Compound, Symmetry, Case, Method, Remark, Result, expt.
ordered Ba0.75Sr2.25AlO4F, "P422, #89", -, r2SCAN, -, formation energy relative to the convex hull 0.0 meV atom⁻¹; cohesive energy E_c 5.74 eV per atom; calculated density 5.16 g/cc, -
Sc2NSe, "R-3m, #166", -, r2SCAN, -, N(E_F) 0.42 per eV per atom, -
sodium thallium indium fluoride (Na2TlInF6), "R3, #146", -, r2SCAN, -, formation enthalpy -2.7 eV per atom, -
barium copper fluoride (BaCu2F7), "C2/c, #15", -, r2SCAN, -, vibrational contribution to the free energy at 50 K 46 meV atom⁻¹; vibrational contribution to the free energy at 100 K 44 meV atom⁻¹; vibrational contribution to the free energy at 200 K 31 meV atom⁻¹; vibrational contribution to the free energy at 298 K 8 meV atom⁻¹; vibrational contribution to the free energy at 600 K -101 meV atom⁻¹; vibrational contribution to the free energy at 1000 K -303 meV atom⁻¹, -
MgAg3In3 intermetallic, "R-3, #148", -, PBEsol, without LO-TO splitting, highest-frequency Γ mode without LO–TO splitting 246 cm⁻¹, -
Rh4NiPt3Ge4, P-43m, -, PET-OMat-S (machine-learned potential), -, bulk modulus B_0 179 GPa, -
calcium iron cobalt carbide (CaFeCoC2), "I-4m2, #119", "(100) face, 10.2 Å thick layer", r2SCAN+rVV10, -, density of states within about 0.2 eV of the Fermi energy 0.464 states/eV per atom, -
(N2H6)(C2O2N8), "P-1, #2", -, r2SCAN+rVV10, -, formation energy relative to the convex hull 458 meV atom⁻¹; cohesive energy E_c 4.12 eV per atom; calculated density 1.97 g/cc, -
Y3Rh2 intermetallic, "I4/mcm, #140", -, r2SCAN, -, formation enthalpy -0.8 eV per atom, -
Rh6Sn4B, P63/mmc, "(10-11) surface, ending in B over Rh and, on the other side, ending in Rh over Sn", r2SCAN, -, mean surface excess energy per unit area 1.47 J/m^2; mean surface stress (f_xx + f_yy)/2 (tension positive) 1.2 N/m, -
Sc2O3 (scandium oxide), "R-3, #148", -, GW (G0W0@HSE06), -, theoretical bandgap 7.0 eV, "Sc2O3 (bixbyite, Ia-3): band gap 6.3 eV"
La3ZnAlS7, P63, -, r2SCAN, without LO-TO splitting, highest-frequency Γ mode without LO–TO splitting 470 cm⁻¹, -
Ir2Ni intermetallic, "Immm, #71", -, LDA, -, density of states within about 0.2 eV of the Fermi energy 1.077 states/eV per atom; mean magnitude of the group velocity on the Fermi surface 3.822 10⁵ m/s, -
ordered Cs0.5K1.5ZnSn, "Pm, #6", -, r2SCAN, -, formation energy relative to the convex hull 13 meV atom⁻¹; cohesive energy E_c 1.83 eV per atom; calculated density 3.40 g/cc; energy of formation including the spin-orbit interaction -0.242 eV per atom, -
calcium gold scandium selenide (CaAuScSe3), "P21/m, #11", -, r2SCAN, -, elastic constant C46 1.4 GPa, -
"interface between crystalline AuNi and amorphous ZrO2, with 4.5 interfacial O atoms per nm²", -, -, r2SCAN, a learned potential made the glass, work function of the separated electrode 6.012 eV; unrelaxed work of adhesion 2.275 J/m^2, -